First-principles data

r²SCAN gives SrGa₇ in C2/m a calculated E_gap of 0.00 eV.
r²SCAN predicts that ThNCl in P4/nmm has an incompressibility of 89 GPa.
PET-MAD-S 1.6 (machine-learned potential) predicts that K2LiYI6 in R3 has an elastic modulus C44 of 4.64 GPa, an isotropic Poisson ratio (VRH) of 0.379, a vL (polycrystal) of 2.216 km/s, a transverse elastic wave velocity in the polycrystal of 0.977 km/s and a Debye temperature from elastic constants of 95.38 K.
rVV10 predicts that MgGeO3 in P21/m (+1.2% biaxial strain in the (001) plane) has a lowest zone-center optical phonon frequency (negative if imaginary) of 84.87 1/cm.
r²SCAN gives ScMg₂Cu in I4/mmm an occupation n_3d per Sc atom of 2.2, an occupied Sc 3d band centre relative to EF of -1.40 eV, an occupation n_3d per Cu atom of 9.7 and an occupied Cu 3d band centre relative to EF of -3.26 eV.
r²SCAN gives a (1 1 0) slab of Pd₄Ge in Cmmm (Pd-terminated, with Pd and Ge beneath) a Pd surface-atom displacement along the outward normal, referenced to the slab center of -0.14 angstrom.
r²SCAN gives MgMn₆Si₆ in P6/mmm a largest sphere-integrated spin magnetic moment of 2.26 μB and a total energy of the lowest non-AM ordering minus that of the lowest AM ordering of -154 meV per magnetic atom.
r²SCAN+rVV10 predicts that Pnma LaLuO3(001) on P6322 CaTa4O11(10-12) has a work of separation W_sep of 2.04 J m⁻², a smallest cross-interface atomic separation of 1.97 angstrom and an interfacial dipole shift of -1.69 eV.
PBEsol gives AgIn₂ in Fm3̄m a formation energy per atom of -0.03 eV atom⁻¹.
r²SCAN predicts that LaCu3P2 in C2/m (remark: metallic, and in good metals electrons carry most of the heat) has a bulk modulus divided by modulus of rigidity of 2.46, a P-wave velocity VP of 4.56 km/s, a transverse acoustic velocity of 2.34 km/s, an average sound velocity of 2.62 km/s, a θD of 307 K and a minimum phonon thermal conductivity of 0.80 W m-1 K-1.
r²SCAN predicts that LaSc₂Zn in P4/mmm has an intensity reflection coefficient at 450 nm of 60 %, an intensity reflection coefficient at 550 nm of 61 %, an intensity reflection coefficient at 633 nm of 55 % and an intensity reflection coefficient at 650 nm of 56 %.
r²SCAN+rVV10 gives C₁₂H₁₃FO₄ in P2₁ an electron effective mass mn* (density of states) of 8.0 mₑ, an effective density of states at the conduction band edge at 300 K of 5.7e+20 per cm³, a splitting between the lowest and second-lowest conduction bands of 0.00 eV, a hole eff. mass of 9.4 mₑ, a hole density-of-states effective mass of 11 mₑ and a NV (300 K) of 9.6e+20 per cm³.
r²SCAN+rVV10 and r²SCAN predicts that In₂S₃ in Imm2 has an effective e33 along the optimum direction of 0.34 C/m2, a largest longitudinal piezoelectric modulus d of 8.5 pC/N, a maximum shear piezoelectric charge constant of 18.5 pC/N, a magnitude of the hydrostatic piezoelectric coefficient dh of 0.5 pC/N, a highest longitudinal piezoelectric coefficient g of 108 mV m/N and a highest electromechanical coupling constant K² (thickness mode) of 2.8 %.
rev-vdW-DF2 gives Hf₂SnS₂Se₄ in P3m1 (at 2 GPa) a cell volume per atom of 23.0 A^3/atom.
r²SCAN gives Ag₆OsF₁₂ in R3̄ a hole effective mass in the ab plane of 21 mₑ.
PBEsol predicts that Cr3Hf4 in I4/mmm has a cell volume per atom of 16.7 A^3/atom.
r²SCAN gives the (100) surface of CoCr2Se4 in C2/m (ending in Cr over Se) a Cr surface-atom displacement along the outward normal, referenced to the slab center of -2.57 angstrom.
r²SCAN predicts that the Mössbauer signal from 57Fe nuclei in HfTiFe₂Ir₂Al₂ in P4̄m2 has an iron isomer shift referenced to α-Fe foil of 0.30 mm/s, a ΔEQ(Fe) of -0.04 mm/s, a Vzz(Fe) of -0.22 ×10²¹ V/m² and an EFG asymmetry parameter η at the Fe site of 0.38.
r²SCAN+rVV10 gives a (0 0 1) slab of BaAu₂SbAs in P2₁/m (terminated by a half-occupied layer of Au, with Sb beneath) a WF of 4.98 eV.
r²SCAN+rVV10 gives C11H13ClN2O in P-1 an energy above the convex hull of 193 meV atom⁻¹, a cohesion energy of 4.78 eV atom⁻¹ and a ρ_calc of 1.43 g/cc.
r²SCAN+rVV10 predicts that Cu₂ZnSnTe₃Se in Cm (at 300 K) has a lattice thermal conductivity κL of 7.9 W m-1 K-1, a lattice thermal conductivity κl in the absence of isotopic disorder of 8.0 W m-1 K-1, a lattice thermal conductivity including grain-boundary scattering (100 nm grains) of 3.7 W m-1 K-1, a lattice contribution to the thermal diffusivity of 5.3 mm²/s, an isochoric volumetric heat capacity of 1.49 MJ/(m³ K) and a heat-capacity-weighted anharmonic phonon linewidth as a percentage of frequency of 1.6.
r²SCAN with HSE06 band edges predicts that In on Sn's site in SnB4O7 in Pmn21 (in the growth that favours it most) has an energy of defect formation with the Fermi level at the gap centre of 0.98 eV.
r²SCAN predicts that a (0 1 1) slab of orthorhombic perovskite CaCoO₃ in Pnma has a WF of 5.60 eV.
r²SCAN+rVV10 predicts that AgCd₂InS₄ in I4̄2m (at 300 K) has a 100 × F_cubic/F_harmonic at classical thermal displacements of 23, a four-phonon scattering as a percentage of all scattering of heat-carrying phonons of 39 and a tunnelling contribution as a percentage of thermal conductivity of 6.
r²SCAN predicts that a (101̄1) slab of TiTe in P6₃/mmc (terminated by a half-occupied layer of Ti, with Te beneath) has a WF of 3.63 eV.
r²SCAN gives Zr₆PtBi in Pm3̄ a modulus of rigidity (G) of 57.0 GPa, a Young modulus of 147 GPa, a Poisson's ratio of 0.29, a ρ_calc of 9.20 g/cc, a modulus of hydrostatic compression of 119 GPa and a Ranganathan–Ostoja-Starzewski anisotropy index of 0.41.
r²SCAN predicts that a (1 1 0) slab of Ca₂CuO₃ in Immm (Ca₂CuO₂-terminated, with O beneath, from the bulk band edges) has a CBM depth below vacuum of 2.35 eV.
r²SCAN gives ilmenite-type LiNbO₃ in R3̄ (at 300 K) a 100 × F_cubic/F_harmonic at classical thermal displacements of 15, a four-phonon scattering as a percentage of all scattering of heat-carrying phonons of 16 and a tunnelling contribution as a percentage of thermal conductivity of 19.
r²SCAN predicts that Mn₂PdAu in Pmmm has an occupation n_3d per Mn atom of 5.5, an occupied Mn 3d band centre relative to EF of -3.31 eV, an occupation n_4d per Pd atom of 9.4, an occupied Pd 4d band centre relative to EF of -3.37 eV, an occupation n_5d per Au atom of 9.7 and an occupied Au 5d band centre relative to EF of -5.19 eV.
r²SCAN gives Sc₁₂HfAl₃ in P4/mmm a 3d-projected local density of states at the Fermi level per eV per scandium atom of 0.75, a 5d-projected local density of states at the Fermi level per eV per hafnium atom of 1.22 and a 3p-projected local density of states at the Fermi level per eV per aluminum atom of 0.16.
HSE06 predicts that the (111) surface of Mg2NiO3 in C2/m (ending in MgNiO2 over Mg2O2, from the bulk band edges) has a CBM depth below vacuum of 0.65 eV.
PBEsol predicts that InGaCrAlO₆ in R3 (spins parallel) has a cell volume per atom of 10.0 A^3/atom.